Computed values

At the r2SCAN+rVV10 level, La4ScTe7 (Cm) shows a mean atomic volume of 34.2 Å3/atom. According to r2SCAN, GeNd2O5 (No. 14) has a mean atomic volume of 14.5 Å3/atom. According to N12, ordered NbAs0.125P0.875 (No. 35) has a mean atomic volume of 15.3 Å3/atom. According to r2SCAN+U+rVV10, CoF7Sn (No. 148) has a mean atomic volume of 12.5 Å3/atom.